- trigonal SrRu2O6 in P-31m, no. 162: DFT (r2SCAN) percentage change in lattice constant a for a volume change of 1% 0.13, percent change in lattice parameter c per 1% change in volume 0.74
- orthorhombic Gd7LuO12 in I212121, no. 24: DFT (r2SCAN) percentage change in lattice constant a for a volume change of 1% 0.34, percent change in lattice parameter b per 1% change in volume 0.33, percent change in lattice parameter c per 1% change in volume 0.33
- γ-SnF2: DFT (r2SCAN) percentage change in lattice constant a for a volume change of 1% 0.25, percent change in lattice parameter c per 1% change in volume 0.50
- tetragonal SrAu2Ga2 in P4/nmm, no. 129: DFT (r2SCAN) percentage change in lattice constant a for a volume change of 1% 0.40, percent change in lattice parameter c per 1% change in volume 0.21
- LiGaGe-type LiZnSb: DFT (r2SCAN) percentage change in lattice constant a for a volume change of 1% 0.31, percent change in lattice parameter c per 1% change in volume 0.38
- hexagonal YScO3 in P63cm, no. 185: DFT (r2SCAN) percentage change in lattice constant a for a volume change of 1% 0.34, percent change in lattice parameter c per 1% change in volume 0.32
- tetragonal SrAg2Sn2 in I4/mmm, no. 139: DFT (r2SCAN) percentage change in lattice constant a for a volume change of 1% 0.40, percent change in lattice parameter c per 1% change in volume 0.20
- orthorhombic CaBi2 in Cmcm, no. 63: r²SCAN+rVV10 percentage change in lattice constant a for a volume change of 1% 0.31, percent change in lattice parameter b per 1% change in volume 0.50, percent change in lattice parameter c per 1% change in volume 0.19
- orthorhombic CdZnO2 in Pna21, no. 33: DFT (r2SCAN) percentage change in lattice constant a for a volume change of 1% 0.35, percent change in lattice parameter b per 1% change in volume 0.26, percent change in lattice parameter c per 1% change in volume 0.39
- monoclinic Sb2AsS2 in C2/m, no. 12: r²SCAN+rVV10 percentage change in lattice constant a for a volume change of 1% 0.46, percent change in lattice parameter b per 1% change in volume 0.08, percent change in lattice parameter c per 1% change in volume 0.41
- orthorhombic Ag2SiO3 in P212121, no. 19: DFT (r2SCAN) percentage change in lattice constant a for a volume change of 1% 0.12, percent change in lattice parameter b per 1% change in volume 0.40, percent change in lattice parameter c per 1% change in volume 0.48
- orthorhombic Sc3GeSe2 in Immm, no. 71: DFT (r2SCAN) percentage change in lattice constant a for a volume change of 1% 0.33, percent change in lattice parameter b per 1% change in volume 0.31, percent change in lattice parameter c per 1% change in volume 0.36
- 2H-SrNiO3: r²SCAN+U percentage change in lattice constant a for a volume change of 1% 0.37, percent change in lattice parameter c per 1% change in volume 0.26
- α-Mg3Bi2 in P-3m1, no. 164: r²SCAN+rVV10 percentage change in lattice constant a for a volume change of 1% 0.32, percent change in lattice parameter c per 1% change in volume 0.36
- rhombohedral Ag3BO3 in R-3c, no. 167: DFT (r2SCAN) percentage change in lattice constant a for a volume change of 1% -0.27, percent change in lattice parameter c per 1% change in volume 1.54
- rhombohedral CaCN2 in R-3m, no. 166: DFT (r2SCAN) percentage change in lattice constant a for a volume change of 1% 0.46, percent change in lattice parameter c per 1% change in volume 0.09